## monoclinic Rh2Pt4In5Sn3 in Pm
r²SCAN+rVV10 results
mean density of states in a window of roughly ±0.4 eV centred on E_F: 0.439 states/eV per atom

## cubic Ta3VMn4Co8 in Pm-3m
PBEsol results
mean density of states in a window of roughly ±0.4 eV centred on E_F: 0.793 states/eV per atom
near-E_F spin polarization: 20.67 %
polycrystalline shear modulus in the Voigt-Reuss-Hill approximation: 91.19 GPa
Young's modulus (Voigt–Reuss–Hill average): 240.1 GPa
max. Γ phonon freq. (computed cell): 280.4 cm⁻¹
max. atomic spin moment m_s: 3.224 Bohr magnetons

## NiAs-type AlP in P63/mmc, Ag substituting for Al, 1 in 24
HSE06 results
mean density of states in a window of roughly ±0.4 eV centred on E_F: 0.177 states/eV per atom

## orthorhombic TaTiB4 in Pmmm, (1,1) superlattice
r2SCAN results
mean density of states in a window of roughly ±0.4 eV centred on E_F: 0.232 states/eV per atom
unscreened plasma energy averaged over polarisation directions: 7.066 eV
ρ × λ (directional average): 8.603 10⁻¹⁶ Ω m²

## tetragonal InSn3Te4 in P4/mmm, neutral In vacancy (V_In), supercell of 32 atoms
rev-vdW-DF2 results
mean density of states in a window of roughly ±0.4 eV centred on E_F: 0.273 states/eV per atom

## orthorhombic ordered Al0.5Ga0.5B2 in Immm
TM results
mean density of states in a window of roughly ±0.4 eV centred on E_F: 0.139 states/eV per atom

## hexagonal BaPd6Sb4 in P-6m2, Cd at the Sb position (Cd_Sb) (9-fold site), on 1 of 12 sublattice sites
LDA results
mean density of states in a window of roughly ±0.4 eV centred on E_F: 0.499 states/eV per atom

## trigonal Hf9Ta2NbO3 in P-3m1
PBEsol results
mean density of states in a window of roughly ±0.4 eV centred on E_F: 0.667 states/eV per atom

## tetragonal MgY4Ag5 in P4/mmm, neutral interstitial Ag (Ag_i), supercell of 40 atoms
r2SCAN results
mean density of states in a window of roughly ±0.4 eV centred on E_F: 0.614 states/eV per atom

## C18H8N4Se2 in C2/m
HSE06+D3(BJ) results
mean density of states in a window of roughly ±0.4 eV centred on E_F: 0.056 states/eV per atom

## hexagonal HfWRuC in P-6m2, Cr at the W position (Cr_W), on 1 of 8 sublattice sites
WC results
mean density of states in a window of roughly ±0.4 eV centred on E_F: 0.583 states/eV per atom

## hexagonal Ta7Ru6B8 in P6/m, C at the B position (C_B) (6-fold site), on 1 of 16 sublattice sites
MS-B86bl results
mean density of states in a window of roughly ±0.4 eV centred on E_F: 0.394 states/eV per atom